1. NiAu2Fe [P4/mmm, no. 123]: WC unit cell volume (4 atoms) 57.23 Å³
2. RhCoIr2 [C2/m]: DFT-PBEsol (remark: not the ground state) conventional cell volume (8 atoms) 105.1 Å³
3. AgPtCu [P4/nmm]: DFT-PBEsol conventional cell volume 85.59 Å³, number of atoms in the cell 6
4. In4Rh2Ho3 [P-6, no. 174]: r2SCAN+rVV10 unit cell volume (9 atoms) 195.5 Å³
5. Ba5Ca [P4/mmm]: DFT-r2SCAN volume of the conventional unit cell 367.0 Å³, number of formula units Z 1
6. Ca4SiGeO8 [Cmmm, no. 65]: DFT-PBEsol unit-cell volume 310.3 Å³, number of formula units Z 2
7. LiSbO3 [R-3, no. 148]: DFT-r2SCAN cell volume (hexagonal axes) 339.6 Å³, number of atoms in the cell 30
8. InAsSnS [R3m, no. 160]: DFT-PBEsol volume of the conventional unit cell (hexagonal axes, Z = 3) 318.2 Å³